First-principles data

Crystal, Space group, Case, Method, Result
Ag1 Cu1 F5, "C2/m, monoclinic", -, r2SCAN+U+rVV10, E_hull 42 meV per atom; density 4.46 g/cm³
Au2 K1 P1 Se4, "I222, orthorhombic", at 1.5 GPa, HISS, softest optical mode frequency at q = 0 (negative if unstable) 23.27 cm-1
Bi4 In3 Mg2, "C2/m, monoclinic", -, r2SCAN+rVV10, formation energy -0.01 eV atom⁻¹
Mn1 Ta1 Te2, -, "neutral tellurium-site vacancy (4-fold site) in a sheet, 32-site supercell", DFT (PBEsol), separation of the outermost nuclei along the surface normal 4.640 angstrom; average nearest-neighbor outward relaxation at the defect site -0.008 angstrom; maximum atomic displacement in the host lattice 0.182 angstrom
C16H12BrNO5S, P-1, -, r2SCAN+rVV10, number of electrons in occupied 2p states per N atom 3.5; normalized first moment of the occupied N 2p projected density of states about the VBM -5.25 eV; number of electrons in occupied 3p states per S atom 1.6; normalized first moment of the occupied S 3p projected density of states about the VBM -7.68 eV; number of electrons in occupied 4p states per Br atom 5.0; normalized first moment of the occupied Br 4p projected density of states about the VBM -2.31 eV
LaNiGe3, I4mm, -, r2SCAN meta-GGA, C11 162 GPa; C12 74.5 GPa; C13 62.3 GPa; C33 167 GPa; C44 54.3 GPa; C66 55.9 GPa
As2 Mg1 O6, "P-31m, trigonal", free holes, HSE06 with spin–orbit coupling, Seebeck coefficient α for a doping density of 1e+18/cm³ at 600 K 851 μV K⁻¹; Seebeck coefficient α for a doping density of 1e+19/cm³ at 600 K 653 μV K⁻¹; Seebeck coefficient α for a doping density of 1e+20/cm³ at 600 K 455 μV K⁻¹; Seebeck coefficient α for a doping density of 1e+21/cm³ at 600 K 259 μV K⁻¹
cubic Na2Se(111)/cubic SrCl2(111) heterojunction, -, -, r2SCAN+rVV10 with HSE06 band edges, valence band step from the substrate to the film 2.27 eV; conduction band step from the substrate to the film -1.43 eV
F10 Ni3 Rb4, "I4/mmm, tetragonal", -, r2SCAN+U, Ni–F nearest-neighbor distance 2.00 angstrom; Rb–F nearest-neighbor distance 2.85 angstrom
Na2 Tl7, "P-31m, trigonal", -, r2SCAN meta-GGA, formation energy -0.07 eV atom⁻¹
B12 Br1 Cs3 H12, "R-3m, rhombohedral", -, r2SCAN meta-GGA, electron DOS effective mass 0.42 m0; conduction-band effective DOS at 300 K 6.8e+18 cm^-3; energy of the next conduction band above the lowest one 0.38 eV; effective mass (holes) 2.7 m0; hole DOS effective mass 12 m0; effective valence band density of states (300 K) 1e+21 cm^-3
monoclinic SrBiO3, -, "temperature: 900, bands: hse06, doping: 19", "Boltzmann transport at a constant relaxation time (r2SCAN's bands fitted to HSE06's, with spin-orbit coupling)", "p-type Seebeck coefficient S (10¹⁹ cm⁻³, 900 K, CRTA) 539 μV K⁻¹; conductivity effective mass m*_c for 10¹⁹ cm⁻³ p-type doping at 900 K 0.93 m0; N_v*K* for 10¹⁹ holes/cm³ at T = 900 K 3.6; power factor S²σ at optimal hole doping at 900 K for a relaxation time of 10 fs 62.6 μW/(cm K²); peak thermoelectric power factor (PF) for holes along the most favourable axis at 900 K with a constant relaxation time of 10 fs 76.4 μW/(cm K²); p-type PF_best/PF_worst at 900 K and the optimal doping for the best axis 1.4"